Formula, Space group, Theory, Result
Zr3Hf2TiGe2P, Amm2, mBEEF, volume of the conventional unit cell (Z = 2) 329.5 Å³; volume per atom 18.30 Å³
Ir2Ga5, C2/c, r²SCAN, volume of the conventional unit cell 453.6 Å³; number of formula units Z 4; volume per atom 16.20 Å³